Cs2VCl3F (Immm) / r2SCAN+U+rVV10 shifted to the HSE06 gap / direct-transition absorption onset at α = 1 × 10⁴ cm⁻¹ 5.07 eV / calculated absorption threshold measured from the band-gap energy 1.10 eV / direct-transition absorption onset at α = 10 × 10⁴ cm⁻¹ 7.19 eV / direct absorption coefficient at 589 nm 0.00 per μm / ideal solar conversion efficiency of a 0.5 micron thick PV cell without phonon-assisted absorption 0.0 %
KH2PO4 (P21/c) / r2SCAN shifted to the HSE06 gap / direct-transition absorption onset at α = 1 × 10⁴ cm⁻¹ 8.16 eV / calculated absorption threshold measured from the band-gap energy 0.85 eV / direct-transition absorption onset at α = 10 × 10⁴ cm⁻¹ 9.14 eV / direct absorption coefficient at 589 nm 0.00 per μm / ideal solar conversion efficiency of a 0.5 micron thick PV cell without phonon-assisted absorption 0.0 %
PbB12H12 (P31c) / r2SCAN shifted to the HSE06 gap + SOC / direct-transition absorption onset at α = 1 × 10⁴ cm⁻¹ 4.21 eV / calculated absorption threshold measured from the band-gap energy 0.19 eV / direct-transition absorption onset at α = 10 × 10⁴ cm⁻¹ 4.30 eV / direct absorption coefficient at 589 nm 0.00 per μm / ideal solar conversion efficiency of a 0.5 micron thick PV cell without phonon-assisted absorption 0.0 %
KAu(SeO4)2 (C2/m) / r2SCAN shifted to the HSE06 gap / direct-transition absorption onset at α = 1 × 10⁴ cm⁻¹ 3.72 eV / calculated absorption threshold measured from the band-gap energy 0.55 eV / direct-transition absorption onset at α = 10 × 10⁴ cm⁻¹ 3.77 eV / direct absorption coefficient at 589 nm 0.00 per μm / ideal solar conversion efficiency of a 0.5 micron thick PV cell without phonon-assisted absorption 0.6 %
C15H16BrNO4 (P21) / r2SCAN+rVV10 shifted to the HSE06 gap / direct-transition absorption onset at α = 1 × 10⁴ cm⁻¹ 4.97 eV / calculated absorption threshold measured from the band-gap energy 0.10 eV / direct-transition absorption onset at α = 10 × 10⁴ cm⁻¹ 5.11 eV / direct absorption coefficient at 589 nm 0.00 per μm / ideal solar conversion efficiency of a 0.5 micron thick PV cell without phonon-assisted absorption 0.0 %
C19H17N (P21) / r2SCAN+rVV10 shifted to the HSE06 gap / direct-transition absorption onset at α = 1 × 10⁴ cm⁻¹ 3.78 eV / calculated absorption threshold measured from the band-gap energy 0.13 eV / direct-transition absorption onset at α = 10 × 10⁴ cm⁻¹ 3.91 eV / direct absorption coefficient at 589 nm 0.00 per μm / ideal solar conversion efficiency of a 0.5 micron thick PV cell without phonon-assisted absorption 0.4 %
KOsF8 (P4/nmm) / r2SCAN shifted to the HSE06 gap / direct-transition absorption onset at α = 1 × 10⁴ cm⁻¹ 2.88 eV / calculated absorption threshold measured from the band-gap energy 0.02 eV / direct-transition absorption onset at α = 10 × 10⁴ cm⁻¹ 2.90 eV / direct absorption coefficient at 589 nm 0.00 per μm / ideal solar conversion efficiency of a 0.5 micron thick PV cell without phonon-assisted absorption 1.3 %
Rb3Mo2Br9 (P63/mmc) / r2SCAN+U+rVV10 shifted to the HSE06 gap / direct-transition absorption onset at α = 1 × 10⁴ cm⁻¹ 3.56 eV / calculated absorption threshold measured from the band-gap energy 0.31 eV / direct-transition absorption onset at α = 10 × 10⁴ cm⁻¹ 4.20 eV / direct absorption coefficient at 589 nm 0.00 per μm / ideal solar conversion efficiency of a 0.5 micron thick PV cell without phonon-assisted absorption 1.1 %